DFT results

With r2SCAN, we obtain for the (112̄0) LaCuS₂ surface (P3m1) (10.1 Å film) a surface energy per unit area of 0.5 J m-2.
With PBEsol, we obtain for the (100) AgSn₄Se₅ surface (I4/m) (9.2 Å film) a surface energy per unit area of 0.3 J m-2.